First-principles data

Formula & Symmetry & Method & Remark & Result \\
\hline
Fe24BP11 & P-62m & r2SCAN & - & volume of the conventional unit cell 390.2 Å³; number of formula units Z 1 \\
KIrS2 & R-3m & PBEsol & - & volume of the conventional unit cell (hexagonal axes) 281.6 Å³; number of formula units Z 3 \\
SnSiC2 & P-4m2 & MACE-MPA-0 (machine-learned potential) & - & volume of the conventional unit cell (4 atoms) 53.16 Å³; volume per atom 13.29 Å³ \\
Nb5Co6Pt & Immm & SevenNet-0 (machine-learned potential) & doubtful: it relaxed to a cell whose proportions differ from the given one's by over 8% & volume of the conventional unit cell 344.6 Å³; number of formula units Z 2 \\
Mg4PbP2As2 & P4/mmm & rSCAN & - & volume of the conventional unit cell 220.9 Å³; number of atoms in the cell 9 \\
zinc-blende SiGe & F-43m & PBEsol & doubtful & volume of the conventional unit cell 170.0 Å³; number of atoms in the cell 8; volume per atom 21.25 Å³ \\
PtRuCu2Al6 & P3m1 & r2SCAN & - & volume of the conventional unit cell (10 atoms) 152.5 Å³ \\
YGaAl2 & P4/mmm & r²SCAN+rVV10 & - & volume of the conventional unit cell 75.55 Å³; number of atoms in the cell 4; volume per atom 18.89 Å³ \\
Li3AlH6 & Pnn2 & r2SCAN & - & volume of the conventional unit cell 171.0 Å³; number of formula units Z 2 \\
Ac3BiS3 & P213 & r²SCAN+rVV10 & - & volume of the conventional unit cell (Z = 4) 827.7 Å³; volume per atom 29.56 Å³ \\
AlNi2Cu2 & R-3m & EAM (force field) & doubtful: it relaxed to a cell whose proportions differ from the given one's by over 8% & volume of the conventional unit cell (hexagonal axes, Z = 3) 183.6 Å³ \\
Ni8Ge7Si & Pm & r2SCAN & - & volume of the conventional unit cell (16 atoms) 209.8 Å³ \\
LiReIr2 & P-6m2 & PBE & - & volume of the conventional unit cell (Z = 1) 57.68 Å³ \\
Ga2Ge2O7 & P21/c & r²SCAN+rVV10 & - & volume of the conventional unit cell (22 atoms) 260.9 Å³; volume per atom 11.86 Å³ \\
cubic SrTiO3 & Pm-3m & r2SCAN & - & volume of the conventional unit cell 59.91 Å³; number of atoms in the cell 5 \\
rock-salt PbTe & - & LDA & - & volume of the conventional unit cell 257.6 Å³; number of atoms in the cell 8 \\